DFT results

[HSE] orthorhombic Ti3Fe5RuSi3 (No. 44): volume of the conventional unit cell = 275.8 Å³, number of formula units Z = 2
[r2SCAN+rVV10] rhombohedral Pb2AsI (No. 166): volume of the conventional unit cell (hexagonal axes) = 391.0 Å³, number of atoms in the cell = 12
[HSE] AgGaTe2 (I-42d): volume of the conventional unit cell (Z = 4) = 494.2 Å³, volume per atom = 30.89 Å³
[r²SCAN] Hf2V3Ge4 (P21/c): volume of the conventional unit cell (Z = 2) = 279.5 Å³, volume per atom = 15.53 Å³
[mBEEF] Lu2Ge2O7 (C2/m): volume of the conventional unit cell (Z = 2) = 300.3 Å³
[r²SCAN] rhombohedral LuY4Ag2Au3 (No. 166): volume of the conventional unit cell (hexagonal axes, 30 atoms) = 689.4 Å³
[HSE] rhombohedral Cd3Zn2SSe4 (No. 160): volume of the conventional unit cell (hexagonal axes) = 777.1 Å³, number of formula units Z = 3, volume per atom = 25.90 Å³
[r2SCAN+rVV10] rhombohedral Sc2PbP (No. 166): volume of the conventional unit cell (hexagonal axes) = 264.0 Å³, number of atoms in the cell = 12
[PET-OMat-S (machine-learned potential)] Hf3Ru2Cu (P4/mmm): volume of the conventional unit cell = 102.2 Å³, number of atoms in the cell = 6
[MACE-MPA-0 (machine-learned potential)] rocksaline MgWN2: volume of the conventional unit cell (Z = 2) = 80.31 Å³
[r²SCAN] orthorhombic Rb4Au4SeS3 (No. 44): volume of the conventional unit cell = 742.0 Å³, number of formula units Z = 2
[vdW-DF2] Sn3GeO8 (C2/m): volume of the conventional unit cell = 311.1 Å³, number of formula units Z = 2
[SevenNet-l3i5 (machine-learned potential)] trigonal TiO2 (No. 152): volume of the conventional unit cell (9 atoms) = 181.9 Å³
[GGA-PBEsol] rock-salt InSe (Fm-3m): volume of the conventional unit cell = 195.9 Å³, number of atoms in the cell = 8
[PET-OMat-S (machine-learned potential)] cubic AuHg3 (No. 223): volume of the conventional unit cell (Z = 2) = 185.1 Å³, volume per atom = 23.14 Å³
[vdW-DF-C09] orthorhombic PdSn4 (No. 68): volume of the conventional unit cell = 487.2 Å³, number of formula units Z = 4